First-principles data

According to DFT (r2SCAN), Ag2HfIrO5 (C2/m) has a volume of the unit cell of 934.6 Å³, a number of formula units Z of 8 and a volume per atom of 12.98 Å³. According to DFT (r2SCAN), AsBiOSr4 (I4mm) has a volume of the unit cell of 418.7 Å³ and a number of atoms in the cell of 14. At the PBE+D3(BJ) level, VPtSe4 (P2/m) shows a volume of the unit cell of 120.2 Å³ and a number of formula units Z of 1. At the DFT (r2SCAN) level, CdLaLiSb2 (P3m1) shows a volume of the unit cell of 144.3 Å³ and a number of atoms in the cell of 5.